{"compound": "ZrIr2Si2", "space_group": "P4/nmm", "method": "r2SCAN", "remark": "metallic, and in good metals electrons carry most of the heat", "bulk over shear modulus": 3.42, "longitudinal sound speed [km/s]": 5.25, "transverse sound speed [km/s]": 2.41, "mean sound speed [km/s]": 2.71, "Debye temperature [K]": 323, "minimum lattice thermal conductivity [W/(m K)]": 0.89}
{"compound": "monoclinic NaEr(SO4)2", "space_group": "P2_1/m", "method": "r2SCAN", "bulk over shear modulus": 1.74, "longitudinal sound speed [km/s]": 4.25, "transverse sound speed [km/s]": 2.42, "mean sound speed [km/s]": 2.69, "Debye temperature [K]": 346, "minimum lattice thermal conductivity [W/(m K)]": 0.94}
{"compound": "rhombohedral MnZrO3", "space_group": "R-3", "method": "r²SCAN+U", "bulk over shear modulus": 2.78, "longitudinal sound speed [km/s]": 6.64, "transverse sound speed [km/s]": 3.28, "mean sound speed [km/s]": 3.68, "Debye temperature [K]": 474, "minimum lattice thermal conductivity [W/(m K)]": 1.4}
{"compound": "tetragonal MgCoIn5", "space_group": "P4/mmm", "method": "r2SCAN", "remark": "metallic, and in good metals electrons carry most of the heat", "bulk over shear modulus": 3.82, "longitudinal sound speed [km/s]": 3.26, "transverse sound speed [km/s]": 1.44, "mean sound speed [km/s]": 1.62, "Debye temperature [K]": 173, "minimum lattice thermal conductivity [W/(m K)]": 0.44}
{"compound": "orthorhombic MgFeInO4", "space_group": "Imma", "method": "r²SCAN+U", "bulk over shear modulus": 2.26, "longitudinal sound speed [km/s]": 7.10, "transverse sound speed [km/s]": 3.75, "mean sound speed [km/s]": 4.19, "Debye temperature [K]": 552, "minimum lattice thermal conductivity [W/(m K)]": 1.6}
{"compound": "Sr2AgGeSi2", "space_group": "Fmmm", "method": "r2SCAN", "remark": "metallic, and in good metals electrons carry most of the heat", "bulk over shear modulus": 1.33, "longitudinal sound speed [km/s]": 5.05, "transverse sound speed [km/s]": 3.09, "mean sound speed [km/s]": 3.41, "Debye temperature [K]": 351, "minimum lattice thermal conductivity [W/(m K)]": 0.74}
{"compound": "tetragonal Ca4MgGa3", "space_group": "P4/mmm", "method": "r2SCAN", "remark": "metallic, and in good metals electrons carry most of the heat", "bulk over shear modulus": 1.47, "longitudinal sound speed [km/s]": 4.70, "transverse sound speed [km/s]": 2.81, "mean sound speed [km/s]": 3.11, "Debye temperature [K]": 315, "minimum lattice thermal conductivity [W/(m K)]": 0.66}
{"compound": "tetragonal Ba4In2Te2S5", "space_group": "P4/mbm", "method": "r²SCAN+rVV10", "bulk over shear modulus": 1.79, "longitudinal sound speed [km/s]": 3.63, "transverse sound speed [km/s]": 2.06, "mean sound speed [km/s]": 2.29, "Debye temperature [K]": 220, "minimum lattice thermal conductivity [W/(m K)]": 0.45}
{"compound": "ZrTiNi2Ge4", "space_group": "P4mm", "method": "r2SCAN", "remark": "metallic, and in good metals electrons carry most of the heat", "bulk over shear modulus": 1.65, "longitudinal sound speed [km/s]": 5.67, "transverse sound speed [km/s]": 3.28, "mean sound speed [km/s]": 3.64, "Debye temperature [K]": 436, "minimum lattice thermal conductivity [W/(m K)]": 1.1}
{"compound": "Ca4Ag2AuZn", "space_group": "R-3m", "method": "r2SCAN", "remark": "metallic, and in good metals electrons carry most of the heat", "bulk over shear modulus": 2.81, "longitudinal sound speed [km/s]": 3.43, "transverse sound speed [km/s]": 1.68, "mean sound speed [km/s]": 1.89, "Debye temperature [K]": 194, "minimum lattice thermal conductivity [W/(m K)]": 0.45}
{"compound": "orthorhombic La3MgZn", "space_group": "Cmcm", "method": "r2SCAN", "remark": "metallic, and in good metals electrons carry most of the heat", "bulk over shear modulus": 1.50, "longitudinal sound speed [km/s]": 3.41, "transverse sound speed [km/s]": 2.03, "mean sound speed [km/s]": 2.24, "Debye temperature [K]": 213, "minimum lattice thermal conductivity [W/(m K)]": 0.42}
{"compound": "monoclinic Gd4TiO4Se4", "space_group": "C2/m", "method": "r2SCAN", "bulk over shear modulus": 1.85, "longitudinal sound speed [km/s]": 4.43, "transverse sound speed [km/s]": 2.49, "mean sound speed [km/s]": 2.77, "Debye temperature [K]": 305, "minimum lattice thermal conductivity [W/(m K)]": 0.72}
{"compound": "orthorhombic Ca3MgO4", "space_group": "Pmmm", "method": "r2SCAN", "bulk over shear modulus": 1.45, "longitudinal sound speed [km/s]": 8.41, "transverse sound speed [km/s]": 5.04, "mean sound speed [km/s]": 5.58, "Debye temperature [K]": 711, "minimum lattice thermal conductivity [W/(m K)]": 1.9}
{"compound": "monoclinic C6N2Se2S2Cl2", "space_group": "P2_1/c", "method": "r²SCAN+rVV10", "bulk over shear modulus": 1.94, "longitudinal sound speed [km/s]": 3.44, "transverse sound speed [km/s]": 1.90, "mean sound speed [km/s]": 2.12, "Debye temperature [K]": 249, "minimum lattice thermal conductivity [W/(m K)]": 0.63}
{"compound": "Pt2SbAs", "space_group": "P3m1", "method": "r2SCAN", "remark": "metallic, and in good metals electrons carry most of the heat", "bulk over shear modulus": 4.63, "longitudinal sound speed [km/s]": 3.59, "transverse sound speed [km/s]": 1.47, "mean sound speed [km/s]": 1.67, "Debye temperature [K]": 179, "minimum lattice thermal conductivity [W/(m K)]": 0.47}
{"compound": "monoclinic Rh4Ir3Zn", "space_group": "C2/m", "method": "r2SCAN", "remark": "metallic, and in good metals electrons carry most of the heat", "bulk over shear modulus": 1.87, "longitudinal sound speed [km/s]": 5.61, "transverse sound speed [km/s]": 3.13, "mean sound speed [km/s]": 3.49, "Debye temperature [K]": 433, "minimum lattice thermal conductivity [W/(m K)]": 1.1}